Computed values

Compound & Symmetry & Method & Result \\
\hline
NaNbO2 & P63/mmc & GGA-PBEsol & volume of the conventional unit cell 88.32 Å³; number of formula units Z 2; volume per atom 11.04 Å³ \\
Ba₂SnTiO₆ & Fm3̄m & AM05 & unit cell volume (40 atoms) 539.2 Å³ \\
Pb4SSe3 & Imma & PET-OMAD-S (machine-learned potential) & volume of the conventional unit cell 888.8 Å³; number of formula units Z 4; volume per atom 27.77 Å³ \\
TiSe₂ (titanium diselenide) & P6₃mc & optB88-vdW & conventional cell volume (Z = 2) 137.1 Å³ \\
NaGaSe₂ & I4̄2d & PET-MAD-S 1.6 (machine-learned potential) & volume of the conventional unit cell 423.6 Å³; number of formula units Z 4 \\
hexagonal close-packed rhenium & - & GGA-PBE & cell volume (2 atoms) 29.87 Å³ \\
Na₂PdF₆ & Fm3̄m & GGA-PBEsol & unit cell volume 483.0 Å³; number of atoms in the cell 36 \\
NaNO2 & Imm2 & MACE-MPA-0 (machine-learned potential) & unit cell volume (Z = 2) 112.3 Å³ \\
Ti₄RuB₂ & Cmmm & r²SCAN & unit cell volume (Z = 2) 176.4 Å³ \\
rock-salt MgSe & Fm-3m & vdW-DF3-opt1 & unit cell volume 162.4 Å³; number of atoms in the cell 8 \\
Nb2WCN2 & Amm2 & GGA-PBE & unit cell volume 130.0 Å³; number of formula units Z 2 \\
MnCo₃Pt₂Ni₂ & P4̄m2 & r²SCAN & unit cell volume (Z = 1) 98.90 Å³ \\